Ni₂LaSbN [Cmcm] | GGA-PBEsol | conventional cell volume: 317.4 Å³ | number of formula units Z: 4
SiGe [Pmma] | GFN1-xTB (tight binding) | conventional cell volume: 92.42 Å³ | number of formula units Z: 2
CsHf10Te4 [P4/mmm] | r2SCAN+rVV10 | conventional cell volume (15 atoms): 414.4 Å³
fluorine [Cmce] | rVV10 (remark: doubtful: two programs disagree under rVV10) | conventional cell volume: 105.1 Å³ | number of atoms in the cell: 8 | volume per atom: 13.13 Å³
Ca₆S₅ [C2/m] | GGA-PBEsol | conventional cell volume (Z = 2): 531.7 Å³ | volume per atom: 24.17 Å³
Sn₂Au₉Ca₃ [Immm] | r²SCAN | conventional cell volume: 609.6 Å³ | number of atoms in the cell: 28
GaK₄B₃C₄ [Imm2] | HSE | conventional cell volume (Z = 2): 314.8 Å³ | volume per atom: 13.12 Å³
TaGdNaKO₅ [P4/nmm] | GGA-PBEsol | conventional cell volume: 261.4 Å³ | number of atoms in the cell: 18